| formula | symmetry | case | theory | remark | result |
|---|---|---|---|---|---|
| Ru3Hf2Si | P6_3/mmc | wavelength: 450, thickness: 10 | PBE, from the optical spectrum | - | Drude plasma frequency 2.51 eV |
| Ru2GeTi | P4/mmm | - | MACE-MPA-0 (machine-learned potential) | - | enthalpy of formation -0.56 eV atom⁻¹ |
| ordered Sc0.5In0.5N | R-3m | - | MACE-MPA-0 (machine-learned potential) | - | lowest zone-centre optic mode frequency (negative when imaginary) 93.16 1/cm |
| PtCu | P-6m2 | - | PW91 | - | mean Fermi velocity ⟨vF⟩ 7.604 10⁵ m/s; direction-averaged Drude plasma frequency 7.060 eV; basal-plane Drude plasma energy ħω_p 7.819 eV; c-axis Drude plasma frequency 5.221 eV; ρ0λ averaged over transport directions 8.005 10⁻¹⁶ Ω m²; in-plane ρλ product 6.732 10⁻¹⁶ Ω m² |
| BeTiP | P6_3/mmc | - | DFT (r2SCAN) | - | ρ 4.07 g/cc; atomization energy per atom 4.67 eV atom⁻¹; density of states at the Fermi level 0.46 per eV per atom |
| Rb2C3O6 | P2/m | - | DFT (r2SCAN) | - | ρ 2.66 g/cc; atomization energy per atom 5.31 eV atom⁻¹ |
| Sn6Cu8Li15 | R-3m | - | r2SCAN, for the best-conducting or the mean polarisation | - | energy of the lowest-lying plasmon mode for the most conducting or the mean polarization 2.60 eV |
| CeLi2Br4Cl2 | C2/m | - | the Bethe-Salpeter equation (on r2SCAN's bands) | - | BSE-calculated electron–hole binding energy of the lowest-lying spin-singlet exciton 1.366 eV; splitting between the lowest singlet and the lowest bright exciton 807 meV; total oscillator strength of the lowest bright exciton 0.15 per nm³; first bright exciton's oscillator strength in its most strongly absorbed polarisation 0.5 per nm³; singlet–triplet energy gap ΔEST 1.8 meV |
| HgICl | Pmmn | - | r2SCAN+D4 | - | net magnetization 0.00 Bohr magnetons per atom |
| rubidium tin bromide | P4/mbm | - | r2SCAN+rVV10 | - | enthalpy of formation -1.30 eV atom⁻¹ |
| AuGaPAs | P3m1 | - | SevenNet-0 (machine-learned potential) | doubtful: it relaxed to a cell whose proportions differ from the given one's by over 8% | enthalpy of formation -0.15 eV atom⁻¹ |
| PbCdS2 | P-4m2 | on the lattice of CdHgS2 | DFT (PBEsol) | - | mean nearest-neighbour distance 2.480 Å; mean distance d_avg of the 4 nearest atoms from the Pb site 2.673 Å |